{"compound": "NbPtCuZn", "space_group": "F-43m", "method": "r²SCAN", "distance to the convex hull [meV per atom]": 82, "cohesive energy of the solid [eV atom⁻¹]": 4.73, "electronic density of states at the Fermi level N(E_F) [per eV per atom]": 0.21, "Sommerfeld constant without mass enhancement [mJ/(mol K²)]": 1.96, "density [g/cm^3]": 11.75, "heat of formation with spin-orbit effects included [eV atom⁻¹]": -0.357}
{"compound": "NbSi2C3", "space_group": "I-4m2", "method": "r²SCAN", "frequency of the lowest Γ-point optical mode (negative values denote imaginary frequencies) [cm⁻¹]": 170.8, "mean linear expansion coefficient α at room temperature [ppm/K]": 1.584, "Grüneisen parameter at room temperature": 0.419, "C_p(300 K) [J/(mol K)]": 99.18, "S(298.15 K) [J/(mol K)]": 88.26}